Simulation summary

Crystal, Symmetry, System, Theory, Remark, Result, experimental value
BaAgRu2O8 (barium silver ruthenium oxide), C2/m, 99Ru Mössbauer parameters, DFT (r2SCAN), -, isomer shift against Ru metal (Ru) 0.52 mm/s; quadrupole coupling (Ru) 0.11 mm/s; field gradient Vzz (Ru) 1.45 ×10²¹ V/m²; field gradient's asymmetry (Ru) 0.98, -
LaBiGeO6, P312, -, r²SCAN+rVV10, -, formation energy -2.1 eV/atom, -
CaIn2Si2O8, P21/c, -, DFT (r2SCAN), -, energy above hull 83 meV/atom; cohesive energy 5.60 eV/atom; density 4.01 g/cm³, -
R3m KBrO3(11-20) on P63/mmc MoTe2(0001), -, -, r²SCAN+rVV10 with HSE06 band edges, -, valence offset (film less substrate) -2.19 eV; conduction offset (film less substrate) 1.38 eV, -
Ca2TiVO6 (calcium titanium vanadium oxide), C2/m, -, r²SCAN+U, -, energy above hull 17 meV/atom; density 4.15 g/cm³, -
"Fm-3m Ir(100) on I41/a BaWO4(112), fit 4", -, -, r²SCAN+rVV10 with HSE06 band edges, this method failed a lab check: a barrier's change between two metals on one substrate, electron barrier 2.47 eV; hole barrier 3.75 eV, -
1T-HfS2, P-3m1, "P on S's site, in the growth that favours it most", r²SCAN+rVV10 with HSE06 band edges, -, formation energy with Fermi level at valence band top (charge +3) 0.91 eV; formation energy with Fermi level at valence band top (charge +2) 1.32 eV; formation energy with Fermi level at valence band top (charge 0) 1.90 eV; formation energy with Fermi level at valence band top (charge -1) 2.49 eV, -
B2 MgAg, Pm-3m, -, revTPSS, -, elastic constant C33 90.7 GPa; elastic constant C44 56.9 GPa; elastic constant C66 56.9 GPa, "C44 = 51.7 GPa (beta', single crystal, 77 K)"
Hg2Cd2ZnTe5 (mercury cadmium zinc telluride), C2, (42-1) surface plane, DFT (r2SCAN), -, surface energy 0.2 J/m2, -
Ga2BiSb (gallium bismuth antimonide), P-4m2, -, hybrid DFT (HSE06), -, calculated band gap with spin-orbit coupling 0.00 eV, -
TbTe, Fm-3m, +1% biaxial strain in the (110) plane, DFT-PBEsol, "doubtful: the cells may be in different spin or electronic states, so their differences needn't come from the stated change", strain normal to the (110) plane -1.042 %, -
Ni3Pt4 intermetallic, R3, (10-11) surface plane, DFT-PBEsol, -, surface energy 2.4 J/m2, -